We ran r²SCAN+U on Fe2GeO4 (space group I4_1/a) and found that its unit cell volume (28 atoms) is 300.2 Å³.

When Al6InP7 (space group Imm2) is calculated with MACE-MPA-0 (machine-learned potential), the unit cell volume is 600.9 Å³, the number of formula units Z is 2 and the volume per atom is 21.46 Å³.

We ran DFT (r2SCAN) on AsHf2NiP (space group P6_3/mmc) and found that its unit cell volume is 162.4 Å³ and its number of formula units Z is 2.

We ran DFT (PBEsol) on CdHgSe2 (space group P-4m2) and found that its unit cell volume is 114.6 Å³, its number of atoms in the cell is 4 and its volume per atom is 28.64 Å³.

We ran revPBE+D3 on Li2In2GeS6 (space group Cc) and found that its unit cell volume (44 atoms) is 937.6 Å³.

When Sr2RhPuO6 (space group P21/c) is calculated with DFT (r2SCAN), the unit cell volume is 271.8 Å³, the number of atoms in the cell is 20 and the volume per atom is 13.59 Å³.

We ran hybrid DFT (HSE06) on TiTaWAl (space group F-43m) and found that its unit cell volume is 260.8 Å³ and its number of atoms in the cell is 16.

We ran DFT (r2SCAN) on Ruddlesden-Popper Al2Gd2O7Sr and found that its unit cell volume is 271.0 Å³ and its number of formula units Z is 2.